Calculated properties

With GW (G0W0@r2SCAN), we obtain for the zinc beryllium telluride ZnBe3Te4 (P-43m, cubic) a calculated smallest valence-to-conduction band separation at the same k-point of 3.16 eV, a quasiparticle weight at the valence band maximum of 0.80, a Z(CBM) of 0.81, a calculated band gap including spin-orbit coupling of 2.88 eV and a calculated smallest direct gap including spin–orbit coupling (SOC) of 2.88 eV.

With HSE06, we obtain for the yttrium silver selenide YAgSe2 (P-3m1, trigonal) a calculated smallest valence-to-conduction band separation at the same k-point of 2.41 eV, a calculated band gap including spin-orbit coupling of 1.81 eV and a calculated smallest direct gap including spin–orbit coupling (SOC) of 2.35 eV.

With HSE06, we obtain for C12H8Br2N2O2Ru (Pc, monoclinic) a calculated smallest valence-to-conduction band separation at the same k-point of 3.19 eV and a calculated band gap including spin-orbit coupling of 3.03 eV.

Calculations on the protactinium vanadium iodide PaVI6 (P-31m, trigonal) with HSE06 yield a calculated smallest valence-to-conduction band separation at the same k-point of 2.47 eV.

With HSE06, we obtain for SiC (P63) a calculated smallest valence-to-conduction band separation at the same k-point of 3.94 eV, a volumetric mass density of 3.13 g/cc and a decomposition energy (negative if stable) of 90 meV/atom. Measurements on SiC (cubic, F-43m) find a smallest direct gap of 6.0 eV (300 K). Measurements on SiC (hexagonal, P63mc) find a density of 3211 kg/m³, or 3.211 g/cm³ (298 K).

Calculations on the cesium potassium calcium antimonide CsKCa2Sb2 (P4mm, tetragonal) with r2SCAN+rVV10 yield a calculated smallest valence-to-conduction band separation at the same k-point of 1.83 eV and a calculated band gap including spin-orbit coupling of 1.78 eV.

With HSE06, we obtain for the rubidium lithium tin antimonide RbLiSnSb2 (I-4m2, tetragonal) a calculated smallest valence-to-conduction band separation at the same k-point of 0.23 eV and a calculated band gap including spin-orbit coupling of 0.00 eV.

Calculations on Pb3(SeO3)2Cl2 (C2/c, monoclinic) with HSE06 yield a calculated smallest valence-to-conduction band separation at the same k-point of 4.10 eV, a calculated band gap including spin-orbit coupling of 3.74 eV and a calculated smallest direct gap including spin–orbit coupling (SOC) of 3.74 eV.

With HSE06, we obtain for C11H20AuClN4O (P-1, triclinic) a calculated smallest valence-to-conduction band separation at the same k-point of 4.01 eV, a calculated band gap including spin-orbit coupling of 3.87 eV and a calculated smallest direct gap including spin–orbit coupling (SOC) of 3.94 eV.

With HSE06, we obtain for the rubidium indium neptunium iodide RbIn2NpI6 (R3, rhombohedral) a calculated smallest valence-to-conduction band separation at the same k-point of 2.90 eV.

Calculations on the potassium aluminum fluoride KAlF4 (P2_1/m, monoclinic) with HSE06 yield a calculated smallest valence-to-conduction band separation at the same k-point of 9.54 eV.

With HSE06, we obtain for the lithium silver neptunium bromide LiAgNpBr6 (P-31c, trigonal) a calculated smallest valence-to-conduction band separation at the same k-point of 2.61 eV.

With HSE06, we obtain for NiPO4 (Pna2_1, orthorhombic) a calculated smallest valence-to-conduction band separation at the same k-point of 3.01 eV.

With HSE06, we obtain for the radium gadolinium copper selenide RaGdCuSe3 (Cmcm, orthorhombic) a calculated smallest valence-to-conduction band separation at the same k-point of 2.15 eV and a calculated band gap including spin-orbit coupling of 1.80 eV.

With HSE06, we obtain for PbMg3(CO3)4 (R32, rhombohedral) a calculated smallest valence-to-conduction band separation at the same k-point of 6.07 eV, a calculated band gap including spin-orbit coupling of 5.20 eV and a calculated smallest direct gap including spin–orbit coupling (SOC) of 5.20 eV.

With HSE06, we obtain for the cobalt niobium oxide CoNb2O6 (C2/m, monoclinic) a calculated smallest valence-to-conduction band separation at the same k-point of 2.78 eV.